Computed values

Conduction-band electrons in MgAg2GeSe4 [I-4, tetragonal] was studied in HSE06 + SOC, where its maximum power factor per unit relaxation time (PF/τ) for Seebeck magnitudes ≥ 100 μV/K at 600 K equals 4.2 ×10¹⁰ W/(m K² s) and its maximum power factor per unit relaxation time (PF/τ) for Seebeck magnitudes ≥ 100 μV/K at 900 K equals 9.6 ×10¹⁰ W/(m K² s). Within r2SCAN + SOC, p-type conduction in VAg3S4 [Pmn21, orthorhombic] (remark: The undoped crystal's own electrons and holes change the coefficient by 10 μV/K or more up to 10¹⁸ per cm³ at 600 K and up to 10¹⁹ at 900 K, and the second set's often at heavier doping and lower temperature too. Those values hang on the gap, and on giving electrons and holes the same relaxation time. r2SCAN usually makes a gap too narrow. HSE06 gives these bands a gap of 1.38 eV) is found to have a maximum S²σ/τ at 300 K of 6.1 ×10¹⁰ W/(m K² s), a maximum S²σ/τ at 600 K of 13 ×10¹⁰ W/(m K² s) and a maximum S²σ/τ at 900 K of 20 ×10¹⁰ W/(m K² s). Within HSE06 + SOC, conduction-band electrons in MoLa6O12 [R-3, rhombohedral] (remark: The electrons are so heavy that they may hop rather than move in bands, which the calculation assumes) is found to have a maximum S²σ/τ at 300 K of 3.4 ×10¹⁰ W/(m K² s), a maximum S²σ/τ at 600 K of 2.4 ×10¹⁰ W/(m K² s) and a maximum S²σ/τ at 900 K of 2.0 ×10¹⁰ W/(m K² s). P-type conduction in aluminium orthovanadate [Cmcm, orthorhombic] was studied in r2SCAN + SOC, where its maximum S²σ/τ at 300 K equals 8.0 ×10¹⁰ W/(m K² s), its maximum S²σ/τ at 600 K equals 21 ×10¹⁰ W/(m K² s) and its maximum S²σ/τ at 900 K equals 31 ×10¹⁰ W/(m K² s). Within HSE06 + SOC, electrons in CaMg5Bi4 [P-3m1] is found to have a maximum S²σ/τ at 300 K of 13 ×10¹⁰ W/(m K² s), a maximum S²σ/τ at 600 K of 27 ×10¹⁰ W/(m K² s) and a maximum S²σ/τ at 900 K of 38 ×10¹⁰ W/(m K² s). P-type conduction in minyulite (KAl2(PO4)2F·4H2O) was studied in HSE06 + SOC (remark: The holes are so heavy that they may hop rather than move in bands, which the calculation assumes), where its maximum S²σ/τ at 300 K equals 5.2 ×10¹⁰ W/(m K² s), its maximum S²σ/τ at 600 K equals 5.7 ×10¹⁰ W/(m K² s) and its maximum S²σ/τ at 900 K equals 5.8 ×10¹⁰ W/(m K² s). Conduction-band electrons in RhYTe [F-43m, cubic] was studied in HSE06 + SOC, where its maximum S²σ/τ at 300 K equals 17 ×10¹⁰ W/(m K² s), its maximum S²σ/τ at 600 K equals 44 ×10¹⁰ W/(m K² s) and its maximum S²σ/τ at 900 K equals 78 ×10¹⁰ W/(m K² s). Holes in Ti2GeO6 [P42/mnm] was studied in r2SCAN + SOC, where its maximum S²σ/τ at 300 K equals 5.7 ×10¹⁰ W/(m K² s), its maximum S²σ/τ at 600 K equals 15 ×10¹⁰ W/(m K² s) and its maximum S²σ/τ at 900 K equals 26 ×10¹⁰ W/(m K² s). P-type conduction in CaScO4B [Pnma, orthorhombic] was studied in r2SCAN + SOC, where its maximum S²σ/τ at 300 K equals 6.8 ×10¹⁰ W/(m K² s), its maximum S²σ/τ at 600 K equals 11 ×10¹⁰ W/(m K² s) and its maximum S²σ/τ at 900 K equals 14 ×10¹⁰ W/(m K² s). Within r2SCAN + SOC, conduction-band electrons in Al2ZnSe2S2 [C2, monoclinic] is found to have a maximum power factor per unit relaxation time (PF/τ) for Seebeck magnitudes ≥ 100 μV/K at 300 K of 2.4 ×10¹⁰ W/(m K² s) and a maximum power factor per unit relaxation time (PF/τ) for Seebeck magnitudes ≥ 100 μV/K at 600 K of 20 ×10¹⁰ W/(m K² s). Within r2SCAN + SOC, p-type conduction in SnBaGeO5 [C2/c, monoclinic] is found to have a maximum S²σ/τ at 300 K of 13 ×10¹⁰ W/(m K² s), a maximum S²σ/τ at 600 K of 19 ×10¹⁰ W/(m K² s) and a maximum S²σ/τ at 900 K of 20 ×10¹⁰ W/(m K² s). Within r2SCAN + SOC, holes in NbSe2Cl2 [P-1] (remark: The undoped crystal's own electrons and holes change the coefficient by 10 μV/K or more up to 10¹⁸ per cm³ at 900 K, and the second set's often at heavier doping and lower temperature too. Those values hang on the gap, and on giving electrons and holes the same relaxation time. r2SCAN usually makes a gap too narrow. HSE06 gives these bands a gap of 1.87 eV) is found to have a maximum S²σ/τ at 300 K of 10 ×10¹⁰ W/(m K² s), a maximum S²σ/τ at 600 K of 15 ×10¹⁰ W/(m K² s) and a maximum S²σ/τ at 900 K of 14 ×10¹⁰ W/(m K² s). Within HSE06 + SOC, conduction-band electrons in ScSe2 [C2/m, monoclinic] is found to have a maximum S²σ/τ at 300 K of 6.8 ×10¹⁰ W/(m K² s), a maximum S²σ/τ at 600 K of 20 ×10¹⁰ W/(m K² s) and a maximum S²σ/τ at 900 K of 34 ×10¹⁰ W/(m K² s). Conduction-band electrons in dolomite-type barium titanium borate was studied in HSE06 + SOC, where its maximum S²σ/τ at 300 K equals 9.4 ×10¹⁰ W/(m K² s), its maximum S²σ/τ at 600 K equals 17 ×10¹⁰ W/(m K² s) and its maximum S²σ/τ at 900 K equals 25 ×10¹⁰ W/(m K² s). Within HSE06 + SOC, conduction-band electrons in bismuthyl nitrate [Aem2, orthorhombic] is found to have a maximum S²σ/τ at 300 K of 12 ×10¹⁰ W/(m K² s), a maximum S²σ/τ at 600 K of 20 ×10¹⁰ W/(m K² s) and a maximum S²σ/τ at 900 K of 29 ×10¹⁰ W/(m K² s). P-type conduction in C6H8AgIN2 [P-1, triclinic] was studied in r2SCAN + SOC, where its maximum S²σ/τ at 300 K equals 9.1 ×10¹⁰ W/(m K² s), its maximum S²σ/τ at 600 K equals 11 ×10¹⁰ W/(m K² s) and its maximum S²σ/τ at 900 K equals 12 ×10¹⁰ W/(m K² s).